At the DFT (r2SCAN) level, Mo-Ta-Ti metallic glass (26 at.% Ta and 22 at.% Ti, balance Mo) (remark: a learned potential made the glass; some cells are partly ordered; this method failed its lab check) shows a κe + κph at 300 K of 6.37 W m⁻¹ K⁻¹, an electronic thermal conductivity κe at T = 300 K of 5.78 W m⁻¹ K⁻¹ and a vibrational contribution to the thermal conductivity at 300 K of 0.59 W m⁻¹ K⁻¹.

At the DFT (r2SCAN) level, SrMg₂In [P4/nmm] shows a λ_dip (reflectance) of 650 nm and a reflectance at the local minimum of the reflection spectrum of 64 %.

At the DFT (r2SCAN) level, CsAuF₄ [Immm] shows a K/μ of 2.43, a P-wave velocity VP of 2.40 km/s, a sound velocity vT (shear mode) of 1.24 km/s, an average speed of sound of 1.39 km/s, a Debye temperature θD of 155 K and a minimal lattice thermal conductivity (k_min) of 0.38 W m⁻¹ K⁻¹.

At the LC-ωPBE level, BaSrBeAs2 [Cmc21] shows a computed lowest direct band-gap energy E_dir of 5.461 eV.